First-principles data

Al1 Hf1 Pt5 in #123 by r²SCAN → volume-normalised absorption cross-section of a small spherical particle in water over 400–700 nm 7.4 μm²/μm³, volume-normalised absorption cross-section of a small spherical particle in water over 700–1350 nm 3.2 μm²/μm³
Ba1 Ca1 Ga2 Zn2 in #164 by r²SCAN → volume-normalised absorption cross-section of a small spherical particle in water over 400–700 nm 19 μm²/μm³, volume-normalised absorption cross-section of a small spherical particle in water over 700–1350 nm 4.9 μm²/μm³
As1 Mg1 Rh1 in #129 by r²SCAN → volume-normalised absorption cross-section of a small spherical particle in water over 400–700 nm 18 μm²/μm³, volume-normalised absorption cross-section of a small spherical particle in water over 700–1350 nm 9.0 μm²/μm³
Ag4 Au3 Pd2 in #12 by r²SCAN → volume-normalised absorption cross-section of a small spherical particle in water over 400–700 nm 25 μm²/μm³, volume-normalised absorption cross-section of a small spherical particle in water over 700–1350 nm 5.0 μm²/μm³
HoZn2 in Imma by r²SCAN → volume-normalised absorption cross-section of a small spherical particle in water over 400–700 nm 25 μm²/μm³, volume-normalised absorption cross-section of a small spherical particle in water over 700–1350 nm 5.6 μm²/μm³
In1 Mg3 Te4 in #121 by r²SCAN+rVV10 → volume-normalised absorption cross-section of a small spherical particle in water over 400–700 nm 6.2 μm²/μm³, volume-normalised absorption cross-section of a small spherical particle in water over 700–1350 nm 1.6 μm²/μm³
As1 Rh1 Sc1 in #189 by r²SCAN → volume-normalised absorption cross-section of a small spherical particle in water over 400–700 nm 11 μm²/μm³, volume-normalised absorption cross-section of a small spherical particle in water over 700–1350 nm 5.6 μm²/μm³
Nb1 Sb1 Ta2 in #131 by r²SCAN → volume-normalised absorption cross-section of a small spherical particle in water over 400–700 nm 9.7 μm²/μm³, volume-normalised absorption cross-section of a small spherical particle in water over 700–1350 nm 3.8 μm²/μm³
B4 Sc1 Y1 in #191 by r²SCAN → volume-normalised absorption cross-section of a small spherical particle in water over 400–700 nm 15 μm²/μm³, volume-normalised absorption cross-section of a small spherical particle in water over 700–1350 nm 14 μm²/μm³
Nb4AuSiC2 in P-6m2 by r²SCAN → volume-normalised absorption cross-section of a small spherical particle in water over 400–700 nm 13 μm²/μm³, volume-normalised absorption cross-section of a small spherical particle in water over 700–1350 nm 4.4 μm²/μm³
Al2 Pd2 Y1 in #129 by r²SCAN → volume-normalised absorption cross-section of a small spherical particle in water over 400–700 nm 36 μm²/μm³, volume-normalised absorption cross-section of a small spherical particle in water over 700–1350 nm 4.4 μm²/μm³
MoPd6Pt2 in C2/m by r²SCAN → volume-normalised absorption cross-section of a small spherical particle in water over 400–700 nm 8.9 μm²/μm³, volume-normalised absorption cross-section of a small spherical particle in water over 700–1350 nm 2.2 μm²/μm³
Ca1 P1 Pt3 in #107 by r²SCAN → volume-normalised absorption cross-section of a small spherical particle in water over 400–700 nm 15 μm²/μm³, volume-normalised absorption cross-section of a small spherical particle in water over 700–1350 nm 5.2 μm²/μm³
Pd1 Si3 Y1 in #10 by r²SCAN → volume-normalised absorption cross-section of a small spherical particle in water over 400–700 nm 13 μm²/μm³, volume-normalised absorption cross-section of a small spherical particle in water over 700–1350 nm 5.7 μm²/μm³
La8 N1 P3 Te4 in #166 by r²SCAN+rVV10 → volume-normalised absorption cross-section of a small spherical particle in water over 400–700 nm 7.8 μm²/μm³, volume-normalised absorption cross-section of a small spherical particle in water over 700–1350 nm 14 μm²/μm³
TiW in P21/m by r²SCAN → volume-normalised absorption cross-section of a small spherical particle in water over 400–700 nm 13 μm²/μm³, volume-normalised absorption cross-section of a small spherical particle in water over 700–1350 nm 5.3 μm²/μm³
B6 Ir8 Sr3 in #69 by r²SCAN → volume-normalised absorption cross-section of a small spherical particle in water over 400–700 nm 14 μm²/μm³, volume-normalised absorption cross-section of a small spherical particle in water over 700–1350 nm 5.1 μm²/μm³
Ga3 Ni2 Sr3 in #63 by r²SCAN → volume-normalised absorption cross-section of a small spherical particle in water over 400–700 nm 27 μm²/μm³, volume-normalised absorption cross-section of a small spherical particle in water over 700–1350 nm 6.7 μm²/μm³
Ir1 Mn1 Nb1 Ni1 in #47 by r²SCAN → volume-normalised absorption cross-section of a small spherical particle in water over 400–700 nm 8.1 μm²/μm³, volume-normalised absorption cross-section of a small spherical particle in water over 700–1350 nm 3.1 μm²/μm³
Ca3 In2 Ni7 in #166 by r²SCAN → volume-normalised absorption cross-section of a small spherical particle in water over 400–700 nm 23 μm²/μm³, volume-normalised absorption cross-section of a small spherical particle in water over 700–1350 nm 5.1 μm²/μm³
O2 Pb1 Pd1 in #74 by r²SCAN → volume-normalised absorption cross-section of a small spherical particle in water over 400–700 nm 6.3 μm²/μm³, volume-normalised absorption cross-section of a small spherical particle in water over 700–1350 nm 0.85 μm²/μm³
Al1 Sn3 Sr1 in #12 by r²SCAN → volume-normalised absorption cross-section of a small spherical particle in water over 400–700 nm 11 μm²/μm³, volume-normalised absorption cross-section of a small spherical particle in water over 700–1350 nm 3.4 μm²/μm³
Ag4 Ca1 in #87 by r²SCAN → volume-normalised absorption cross-section of a small spherical particle in water over 400–700 nm 35 μm²/μm³, volume-normalised absorption cross-section of a small spherical particle in water over 700–1350 nm 4.1 μm²/μm³
Ga2 Ge2 Ni7 in #187 by r²SCAN → volume-normalised absorption cross-section of a small spherical particle in water over 400–700 nm 22 μm²/μm³, volume-normalised absorption cross-section of a small spherical particle in water over 700–1350 nm 5.1 μm²/μm³
Ag6 Ga2 Y1 in #123 by r²SCAN → volume-normalised absorption cross-section of a small spherical particle in water over 400–700 nm 28 μm²/μm³, volume-normalised absorption cross-section of a small spherical particle in water over 700–1350 nm 3.2 μm²/μm³
Pd3 Ti4 Zn2 in #164 by r²SCAN → volume-normalised absorption cross-section of a small spherical particle in water over 400–700 nm 17 μm²/μm³, volume-normalised absorption cross-section of a small spherical particle in water over 700–1350 nm 4.7 μm²/μm³
Al2 Au8 Ca1 in #12 by r²SCAN → volume-normalised absorption cross-section of a small spherical particle in water over 400–700 nm 18 μm²/μm³, volume-normalised absorption cross-section of a small spherical particle in water over 700–1350 nm 3.6 μm²/μm³
Al1 Rh2 V1 in #139 by r²SCAN → volume-normalised absorption cross-section of a small spherical particle in water over 400–700 nm 10 μm²/μm³, volume-normalised absorption cross-section of a small spherical particle in water over 700–1350 nm 4.8 μm²/μm³
Mo1 Nb2 Ru1 in #123 by r²SCAN → volume-normalised absorption cross-section of a small spherical particle in water over 400–700 nm 8.9 μm²/μm³, volume-normalised absorption cross-section of a small spherical particle in water over 700–1350 nm 2.4 μm²/μm³
Ca1 Pt1 Sn4 in #11 by r²SCAN → volume-normalised absorption cross-section of a small spherical particle in water over 400–700 nm 14 μm²/μm³, volume-normalised absorption cross-section of a small spherical particle in water over 700–1350 nm 3.4 μm²/μm³
Ge1 Pd2 Sr1 in #166 by r²SCAN → volume-normalised absorption cross-section of a small spherical particle in water over 400–700 nm 37 μm²/μm³, volume-normalised absorption cross-section of a small spherical particle in water over 700–1350 nm 2.8 μm²/μm³
Cu1 Ga8 In2 in #123 by r²SCAN → volume-normalised absorption cross-section of a small spherical particle in water over 400–700 nm 5.1 μm²/μm³, volume-normalised absorption cross-section of a small spherical particle in water over 700–1350 nm 1.1 μm²/μm³